First-principles data

| compound | space group | case | functional | remark | result | experiment |
|---|---|---|---|---|---|---|
| Sb2GaN2As | P3m1 | - | HSE06 | - | lowest q = 0 optical phonon frequency ν$_{opt}$ (minus sign if imaginary) 74.14 cm^-1 | - |
| LiSeSbS | Pm | on the lattice of LiSeAsS | r2SCAN | - | lowest q = 0 optical phonon frequency ν$_{opt}$ (minus sign if imaginary) 97.80 cm^-1 | - |
| Ca$_2$PdZn$_3$ | R$\bar{3}$m | - | MACE-MPA-0 (machine-learned potential) | - | lowest q = 0 optical phonon frequency ν$_{opt}$ (minus sign if imaginary) 84.27 cm^-1 | - |
| Pb$_2$HgZnTe$_4$ | Pmm2 | - | PET-OMAD-S (machine-learned potential) | doubtful: it relaxed to a cell whose proportions differ from the given one's by over 8% | lowest q = 0 optical phonon frequency ν$_{opt}$ (minus sign if imaginary) 15.34 cm^-1 | - |
| SnB2Se4 | I422 | - | PBEsol | - | lowest q = 0 optical phonon frequency ν$_{opt}$ (minus sign if imaginary) 17.06 cm^-1; orientation-averaged phonon thermal conductivity at 300 K 1.966 W/mK; lattice thermal conductivity in the c direction at 300 K 4.420 W/mK; directionally averaged lattice thermal conductivity at 300 K without isotope scattering 2.123 W/mK | - |
| ScNbO$_4$ | Pnc2 | - | HSE06 | - | lowest q = 0 optical phonon frequency ν$_{opt}$ (minus sign if imaginary) 156.9 cm^-1 | - |
| Ta$_2$Se$_3$ | P2$_1$/m | under biaxial strain of +1.2% in the (100) plane | r2SCAN | - | lowest q = 0 optical phonon frequency ν$_{opt}$ (minus sign if imaginary) 66.18 cm^-1 | - |
| WTaTiC$_3$ | P$\bar{6}$ | - | PET-OMat-S (machine-learned potential) | - | lowest q = 0 optical phonon frequency ν$_{opt}$ (minus sign if imaginary) 109.7 cm^-1 | - |
| Ti2CuZn | I4/mmm | - | PBEsol | - | lowest q = 0 optical phonon frequency ν$_{opt}$ (minus sign if imaginary) 160.1 cm^-1 | - |
| AgAlSe$_2$ | P3m1 | lattice fixed to that of AgAlS$_2$ | PBEsol | - | lowest q = 0 optical phonon frequency ν$_{opt}$ (minus sign if imaginary) 67.36 cm^-1; mean clamped-ion dielectric constant 10.11; zero-frequency electronic refractive index (directional average) 3.179; birefringence (n$_e$ − n$_o$) 0.095 | unstrained AgAlSe2 (chalcopyrite, I-42d): refractive index 2.47 |
| ReMn$_2$Ga | Fm$\bar{3}$m | - | BEEF-vdW | - | lowest q = 0 optical phonon frequency ν$_{opt}$ (minus sign if imaginary) 109.5 cm^-1 | - |
| Ag$_2$GeTe$_3$ | Imm2 | - | PET-OMat-S (machine-learned potential) | metallic, and in good metals electrons carry most of the heat; the lattice part leaves out scattering by electrons, so may be too high | lowest q = 0 optical phonon frequency ν$_{opt}$ (minus sign if imaginary) 27.46 cm^-1; orientation-averaged phonon thermal conductivity at 300 K 1.151 W/mK; directionally averaged lattice thermal conductivity at 300 K without isotope scattering 1.155 W/mK | - |